First-principles data

| Compound | Space group | System | Method | Plasma frequency (r2SCAN, with any SOC correction) [eV] |
|---|---|---|---|---|
| Ta3NbC4 | Pm-3m | spin-orbit: if heavy | the bands' velocities (r2SCAN, with PBEsol's spin-orbit correction) | 8.01 |
| AuGeTe | Pmn2₁, No. 31 | - | the bands' velocities (r2SCAN, with PBEsol's spin-orbit correction) | 3.52 |